Computed values

Task: estimate the LAK result for CdSSeTe4Zn5 (Cm) (remark: doubtful: it includes the strain energy of another functional's geometry).
Answer: excess enthalpy over a mechanical mixture of Cm CdZn5SSe5 and Cm CdZn5STe5 14.12 meV per atom